compound & space group & theory & result \\
\hline
B$_{2}$Ba$_{2}$CaS$_{6}$ & C2/m, No. 12 & hybrid DFT (HSE06) & unit-cell volume (22 atoms) 532.9 Å³ \\
NbO$_{6}$Sr$_{2}$Zr & P4/mmm, No. 123 & SevenNet-l3i5 (machine-learned potential) & unit cell volume (Z = 1) 142.2 Å³; volume per atom 14.22 Å³ \\
Cd$_{6}$SSe$_{4}$Te & P3m1, No. 156 & DFT (PBE) & unit cell volume 361.7 Å³; number of formula units Z 1 \\
YAsTe & Pnma & r2SCAN+rVV10 & volume of the unit cell 301.9 Å³; number of formula units Z 4 \\
Ta2Te5 & Pmm2 & r2SCAN+rVV10 & unit cell volume 771.4 Å³; number of atoms in the cell 28 \\
inverse perovskite Ba$_{3}$OPb & - & PBE+D3(BJ) & volume of the conventional unit cell (5 atoms) 163.7 Å³ \\
BeZnPbTe3 & Cc, No. 9 & SevenNet-l3i5 (machine-learned potential) & unit-cell volume 756.3 Å³; number of formula units Z 4 \\
CdNa$_{2}$PbS$_{2}$Se$_{2}$ & Fmm2, No. 42 & hybrid DFT (HSE06) & volume of the conventional unit cell (Z = 4) 949.4 Å³ \\
Sb$_{2}$Se$_{3}$ & Pnma, No. 62 & PBE+D3(BJ) & unit cell volume 528.1 Å³; number of formula units Z 4; volume per atom 26.40 Å³ \\
NiSe$_{6}$SnY$_{2}$ & P2$_{1}$/c, No. 14 & r2SCAN+rVV10 & volume of the unit cell 460.4 Å³; number of formula units Z 2 \\
ferroelectric LiNbO$_{3}$ & R3c, No. 161 & DFT (PBE) & cell volume V (hexagonal axes, Z = 6) 326.8 Å³ \\
Al$_{2}$GaP$_{3}$ & Imm2, No. 44 & DFT (PBEsol) & cell volume (Z = 2) 244.2 Å³ \\
sphalerite (SZn) & - & DFT (PBEsol) & volume of the unit cell 153.2 Å³; number of atoms in the cell 8 \\
B$_{2}$CdPt$_{4}$Tl & I-42m, No. 121 & DFT (PBEsol) & cell volume V 299.2 Å³; number of formula units Z 2; volume per atom 18.70 Å³ \\
AlAs$_{3}$Ga$_{2}$Ge$_{3}$O$_{18}$ & P312, No. 149 & DFT (r2SCAN) & volume of the unit cell 251.4 Å³; number of formula units Z 1; volume per atom 9.310 Å³ \\
Ag$_{5}$Pd$_{3}$ & Amm2, No. 38 & PET-OMat-S (machine-learned potential) & cell volume 268.1 Å³; number of formula units Z 2 \\
AlCoSb$_{2}$Se$_{6}$ & Pmc2$_{1}$, No. 26 & r2SCAN+rVV10 & cell volume V 456.2 Å³; number of atoms in the cell 20 \\
Y4C2SbS & P-6m2 & DFT (r2SCAN) & conventional cell volume 165.3 Å³; number of formula units Z 1 \\
As$_{4}$BGa$_{2}$In & Cm, No. 8 & r2SCAN+D3(BJ)-ATM+SOC & unit cell volume 342.4 Å³; number of atoms in the cell 16 \\
Cd$_{2}$Sb$_{2}$Sr & P-3m1, No. 164 & DFT (PBEsol) & cell volume 148.7 Å³; number of formula units Z 1 \\
At$_{3}$Cl$_{3}$Ti$_{2}$ & P-62m, No. 189 & r2SCAN+rVV10 & cell volume 270.4 Å³; number of formula units Z 1 \\
GeHfSiTi & Pmm2, No. 25 & DFT (PBEsol) & volume of the conventional unit cell 132.3 Å³; number of formula units Z 2; volume per atom 16.54 Å³ \\
LaPtBr & P-3m1 & DFT (r2SCAN) & conventional cell volume 183.4 Å³; number of atoms in the cell 6; volume per atom 30.56 Å³ \\
SSeZn$_{2}$ & P3m1, No. 156 & DFT (r2SCAN) & unit cell volume (4 atoms) 84.54 Å³; volume per atom 21.14 Å³ \\